DFT results

[r2SCAN+rVV10] RuAs₂(001) (Pnnm)/ZnCN₂(110) (I4̄2d): work per unit area to separate the interface into two free surfaces = 1.02 J m⁻², closest atomic contact across the interface = 2.10 angstrom, interfacial dipole shift = -0.516 eV
[r2SCAN+rVV10] Rb₃TaSe₄ (space group Pnma): calculated bandgap = 2.6 eV
[r2SCAN+rVV10] RbBS₂ (space group R3̄c): mean vibrational wavenumber of the Rb sublattice = 73 cm-1, mean vibrational wavenumber of the B sublattice = 641 cm-1, mean vibrational wavenumber of the S sublattice = 245 cm-1
[r2SCAN+rVV10 with HSE06 band edges] R-3m Bi2Te3(0001) on P42/n Ag4SiO4(101): barrier height for holes going from Bi₂Te₃ to Ag₄SiO₄ = 0.197 eV, barrier height for electrons going from Ag₄SiO₄ to Bi₂Te₃ = -1.34 eV
[HSE06 hybrid DFT] TaPd4 (space group I4/m): lowest zone-center optical phonon frequency (negative if imaginary) = 105.2 cm-1
[DFT-LDA] ZrV₂Te₄ (space group Cm): largest single-site spin moment (m_max) = 2.326 μ_B
[r2SCAN+D3(BJ)] C₁₂Cl₈N₄O₂ (space group C2/m): mass per unit volume = 2.084 g cm⁻³, mean NN distance = 1.436 angstrom, unit-cell edge length a = 9.286 angstrom, b-axis length = 6.741 angstrom, unit cell dimension c = 13.13 angstrom, angle between the a and c axes of the conventional cell = 91.02 degrees
[r2SCAN+D4] Ba₄Bi₂S (space group I4/mmm): directionally averaged hole effective mass (harmonic mean) = 0.549 m_0